Calculated properties

r2SCAN meta-GGA gives Bi2Cu2O2SeS (space group P4mm) a mean longitudinal polar phonon of 30 meV.
r²SCAN+rVV10 and r²SCAN gives SiSeS (space group C2/m) a mean longitudinal polar phonon of 60 meV.
r2SCAN meta-GGA predicts that low-temperature Li3AsO4 has a mean longitudinal polar phonon of 87 meV.
r2SCAN meta-GGA gives Ag3PS4 (space group Pmn21) a mean longitudinal polar phonon of 25 meV.